First-principles data

Calculations on Al2SiCN2 (space group Cmc21) (temperature: 300, grain: 20) with Boltzmann equation in the hybrid HSE06 yield an orientationally averaged κ_ph at T = 300 K from the BTE with HSE06 force constants of 216.87 W/m-K, a lowest principal lattice thermal conductivity (LTC) at 300 K from an HSE06 phonon BTE calculation of 206.49 W/m-K, an anisotropy factor κ_lat(max)/κ_lat(min) at T = 300 K from the BTE with the HSE06 hybrid functional of 1.11, a phonon ⟨Γ/ω⟩ at 300 K (HSE06, BTE) of 0.20 %, a coherence fraction κ_C/κ_L at 300 K (HSE06, BTE) of 0.23 % and an average lattice thermal conductivity at 300 K for a grain size of 20 nm (HSE06) of 25.2 W/m-K.

With Boltzmann equation in the hybrid HSE06, we obtain for TlDy3Te2 (space group Immm) (temperature: 300) (remark: without scattering by electrons; metallic, and in good metals electrons carry most of the heat; the lattice part leaves out scattering by electrons, so may be too high) an orientationally averaged κ_ph at T = 300 K from the BTE with HSE06 force constants of 9.61 W/m-K, a lowest principal lattice thermal conductivity (LTC) at 300 K from an HSE06 phonon BTE calculation of 7.10 W/m-K and an anisotropy factor κ_lat(max)/κ_lat(min) at T = 300 K from the BTE with the HSE06 hybrid functional of 2.00.

With Boltzmann equation in the hybrid HSE06, we obtain for PdSnF6 (space group R-3) (temperature: 300) (remark: without scattering by spins) an orientationally averaged κ_ph at T = 300 K from the BTE with HSE06 force constants of 3.54 W/m-K, a lowest principal lattice thermal conductivity (LTC) at 300 K from an HSE06 phonon BTE calculation of 3.16 W/m-K and an anisotropy factor κ_lat(max)/κ_lat(min) at T = 300 K from the BTE with the HSE06 hybrid functional of 1.36.

With Boltzmann equation in the hybrid HSE06, we obtain for LaPrS3 (space group Pnma) (temperature: 300) an orientationally averaged κ_ph at T = 300 K from the BTE with HSE06 force constants of 2.58 W/m-K, a lowest principal lattice thermal conductivity (LTC) at 300 K from an HSE06 phonon BTE calculation of 1.74 W/m-K, an anisotropy factor κ_lat(max)/κ_lat(min) at T = 300 K from the BTE with the HSE06 hybrid functional of 2.11, a phonon ⟨Γ/ω⟩ at 300 K (HSE06, BTE) of 2.02 % and a coherence fraction κ_C/κ_L at 300 K (HSE06, BTE) of 7.82 %.

With Boltzmann equation in the hybrid HSE06+D3, we obtain for InSCl (space group P21/c) (temperature: 300) an orientationally averaged κ_ph at T = 300 K from the BTE with HSE06 force constants of 0.96 W/m-K, a lowest principal lattice thermal conductivity (LTC) at 300 K from an HSE06 phonon BTE calculation of 0.57 W/m-K, an anisotropy factor κ_lat(max)/κ_lat(min) at T = 300 K from the BTE with the HSE06 hybrid functional of 2.54, a phonon ⟨Γ/ω⟩ at 300 K (HSE06, BTE) of 6.90 % and a coherence fraction κ_C/κ_L at 300 K (HSE06, BTE) of 19.00 %.

With Boltzmann equation in the hybrid HSE06, we obtain for MgNiO2 (space group P4/mmm) (temperature: 300, grain: 20) (remark: without scattering by spins) an orientationally averaged κ_ph at T = 300 K from the BTE with HSE06 force constants of 43.14 W/m-K, a lowest principal lattice thermal conductivity (LTC) at 300 K from an HSE06 phonon BTE calculation of 40.66 W/m-K, an anisotropy factor κ_lat(max)/κ_lat(min) at T = 300 K from the BTE with the HSE06 hybrid functional of 1.09 and an average lattice thermal conductivity at 300 K for a grain size of 20 nm (HSE06) of 11.0 W/m-K.

With Boltzmann equation in the hybrid HSE06, we obtain for AgCuZnSiTe4 (space group I-4) (temperature: 300) an orientationally averaged κ_ph at T = 300 K from the BTE with HSE06 force constants of 2.78 W/m-K, a lowest principal lattice thermal conductivity (LTC) at 300 K from an HSE06 phonon BTE calculation of 2.29 W/m-K, an anisotropy factor κ_lat(max)/κ_lat(min) at T = 300 K from the BTE with the HSE06 hybrid functional of 1.32 and a phonon ⟨Γ/ω⟩ at 300 K (HSE06, BTE) of 1.86 %.